Computed values

| Formula | Space group | Theory | Valence spin splitting [meV] | Valence spin splitting coefficient α [eV Å] | Conduction spin splitting [meV] |
|---|---|---|---|---|---|
| rhombohedral NaAg$_{2}$InBr$_{6}$ | #146 | r2SCAN + spin-orbit coupling | 9 | 0.11 | 0.00 |